| Compound | Symmetry | System | Method | Remark | Result |
|---|---|---|---|---|---|
| C₂H₈N₂ | P2₁/c | - | HSE06 | - | calculated bandgap 6.01 eV |
| BaAu2ZnAl | I-4m2 | - | r2SCAN | - | principal EFG component V_zz at the Ba site 2.65 ×10²¹ V/m²; quadrupole asymmetry parameter for barium 0.00; absolute value of the nuclear quadrupole coupling constant of barium 15.1 MHz; highest pure quadrupole resonance frequency of barium 7.56 MHz; principal EFG component V_zz at the Zn site 2.65 ×10²¹ V/m²; quadrupole asymmetry parameter for zinc 0.00 |
| F₁₂MnSnTl₄ | R-3m | at 8 GPa | PBEsol | - | max. atomic spin moment m_s 2.609 μ_B |
| AgAlF₆Zn | P-31c | p-type conduction | r²SCAN+SOC | The holes are so heavy that they may hop rather than move in bands, which the calculation assumes | S (900 K, doping 1e+18 cm⁻³) 874 μV K⁻¹; S (900 K, doping 1e+19 cm⁻³) 675 μV K⁻¹; S (900 K, doping 1e+20 cm⁻³) 476 μV K⁻¹; S (900 K, doping 1e+21 cm⁻³) 276 μV K⁻¹ |
| C₆NbSc₃Ta₂ | C2/m | - | r2SCAN | - | Fermi-level DOS including spin-orbit effects 0.13 per eV per atom; cohesion energy calculated with SO coupling 7.39 eV/atom |
| Mo₂Nb | Cmcm | at 4 GPa | SevenNet-l3i5 (machine-learned potential) | - | minimum optical phonon frequency ω_min at the Γ point (imaginary modes negative) 120.9 cm^-1 |
| L10 MnPt(101) grown on orthorhombic OsAs₂(010) | - | - | r²SCAN+rVV10 | - | minimum interfacial distance 2.34 Å; interface dipole 0.34 eV |
| Cl₆Hf₂Li | P-31m | at 0.5 GPa | PBEsol | - | atomic volume 20.7 Å³ per atom |
| triclinic bismuth niobate | - | interstitial H atom, in the growth that favours it most | r²SCAN with HSE06 band edges | further charges may be stable | energy of formation for net charge +1 with the electron chemical potential at the VBM -1.66 eV; energy of formation for net charge -1 with the electron chemical potential at the VBM 4.74 eV |
| MoO₈TlW₂ | P-3m1 | - | r²SCAN+U | - | absolute value of the nuclear quadrupole coupling constant of molybdenum 0.384 MHz; highest pure quadrupole resonance frequency of molybdenum 0.113 MHz |
| BiCu₂LaO₂S₂ | P4mm | N substituting for O | HSE06 | - | (0/-1) CTL above the VBM 0.02 eV; (0/-1) CTL below the CBM 1.40 eV |
| MoO(P2O7) | P21/c | - | HSE06 | - | calculated bandgap 3.14 eV |
| Ca₂GaMnS₅ | Cmc2₁ | - | r²SCAN shifted to the HSE06 gap | - | calculated absorption onset relative to the band gap 0.73 eV; photon energy at which the direct absorption coefficient reaches 10 μm⁻¹ 1.71 eV; 589 nm absorption coefficient due to k-conserving transitions 17 per μm; ideal solar cell efficiency for a 0.5 μm thick absorber with direct absorption only 15.6 % |
| La2O3 | - | F migration by the vacancy mechanism, hexagonal, on O's site, paired with a vacancy of O, charge +3 | HSE06 | The guest and the vacancy have formal charges of one sign, so they may repel, and be kept together only by the definition; this method missed its lab check | ΔE_m for migration in the (0 0 1) plane 0.56 eV |
| rutile RuO₂(100)/cubic BaF₂(111) contact, coincidence cell 3 | - | - | r²SCAN+rVV10 with HSE06 band edges | this method failed a lab check: a barrier's change between two metals on one substrate | Φ_Bn 3.77 eV; Φ_Bp 5.07 eV |
| trigonal HfS₂(0001)/hexagonal MoTe₂(0001), coincidence cell 2 | - | - | r²SCAN+rVV10 with HSE06 band edges | - | valence-band offset (HfS₂ minus MoTe₂) -1.04 eV; conduction-band offset (HfS₂ minus MoTe₂) -0.406 eV |
| NiCu2 | I4/mmm | - | EAM (force field) | - | minimum optical phonon frequency ω_min at the Γ point (imaginary modes negative) 154.6 cm^-1 |
| TlPuTe2 | R-3m | - | r²SCAN+rVV10 | - | convex hull distance ΔE_hull 0.0 meV atom⁻¹; cohesive energy E_c 3.81 eV/atom; density 8.21 g cm⁻³; spin-orbit-corrected formation energy per atom -0.987 eV/atom |
| GaRh₇ | Fm-3m | on the lattice of Co7Ga | PET-OMat-S (machine-learned potential) | - | minimum optical phonon frequency ω_min at the Γ point (imaginary modes negative) 158.3 cm^-1 |
| Bi₂Ca₆Si | P-62m | - | r²SCAN+rVV10 | - | Fermi-level DOS including spin-orbit effects 0.56 per eV per atom |
| O₁₁Se₂V₂ | C2/c | - | r2SCAN | - | dimensionless Fröhlich coupling strength for electrons 3.85; E_b (electron polaron) 290 meV; Fröhlich coupling constant α for holes 5.96; average longitudinal optical (LO) phonon energy 72 meV |
| AgAuSr₂ | P4/mmm | - | PET-OMAD-S (machine-learned potential) | - | single-crystal elastic constant C44 18.82 GPa; polycrystalline Poisson's ratio ν (Hill average) 0.289; longitudinal sound velocity v_l (polycrystalline) 2.905 km/s; transverse elastic wave velocity in the polycrystal 1.583 km/s; Debye temperature Θ_D from the average sound velocity 174.3 K |
| IrNb | P4/mmm | +2% uniaxial strain along [001], other dimensions held | PBEsol | - | density of states within about 0.2 eV of the Fermi energy 0.876 states/eV per atom; mean magnitude of the group velocity on the Fermi surface 6.025 10⁵ m/s; σ (uniaxial, tension positive) 8.720 GPa |
| C28H28Br2N2O12 | P-1 | - | r²SCAN+rVV10 | - | ⟨q_Bader⟩(C) 0.31 e; ⟨q_Bader⟩(H) 0.34 e; ⟨q_Bader⟩(O) -1.26 e; ⟨q_Bader⟩(N) -1.38 e; ⟨q_Bader⟩(Br) -0.04 e |
| Pd4BBi | C2/c | - | r2SCAN | - | bulk modulus K 132 GPa |
| BaGa₂GeMn | P4/mmm | - | r2SCAN | - | Ba 5d projected DOS at the Fermi level (states/eV per Ba atom) 0.44; Mn 3d projected DOS at the Fermi level (states/eV per Mn atom) 0.36; Ga 4s projected DOS at the Fermi level (states/eV per Ga atom) 0.019; Ga 4p projected DOS at the Fermi level (states/eV per Ga atom) 0.18; Ge 4s projected DOS at the Fermi level (states/eV per Ge atom) 0.006; Ge 4p projected DOS at the Fermi level (states/eV per Ge atom) 0.33 |
| amorphous Te₅₀Se₂₅Ge₂₀S₅ | - | - | r²SCAN+rVV10 | a learned potential made the glass | average Ge Born effective charge Z* 2.52 e; average S Born effective charge Z* -1.91 e; average Se Born effective charge Z* -1.44 e; average Te Born effective charge Z* -0.11 e |
| As₂GeLa₆Se₃ | C2/m | - | r²SCAN+rVV10 | - | bulk modulus K 71 GPa |
| Al₃In₃NP₅ | P3m1 | at 3 GPa | N12 | - | minimum optical phonon frequency ω_min at the Γ point (imaginary modes negative) 37.23 cm^-1 |
| columbite titanium dioxide | - | S substituting for O, in the growth that favours it most | r²SCAN with HSE06 band edges | further charges may be stable | energy of formation for net charge +4 with the electron chemical potential at the VBM -7.05 eV; energy of formation for net charge +3 with the electron chemical potential at the VBM -3.88 eV; energy of formation for net charge +2 with the electron chemical potential at the VBM -2.45 eV; energy of formation for net charge 0 with the electron chemical potential at the VBM 2.29 eV |
| Au₆Ga₂Mn | C2/c | - | r2SCAN | - | magnetic polarization J 0.33 T; spin polarization at the Fermi level -8 % |
| NaLiHfTe3 | P21/m | - | r²SCAN+rVV10 | - | absolute value of the nuclear quadrupole coupling constant of lithium 0.033 MHz; highest pure quadrupole resonance frequency of lithium 0.017 MHz; principal EFG component V_zz at the Hf site -4.82 ×10²¹ V/m²; quadrupole asymmetry parameter for hafnium 0.24; absolute value of the nuclear quadrupole coupling constant of hafnium 393 MHz; highest pure quadrupole resonance frequency of hafnium 83.7 MHz |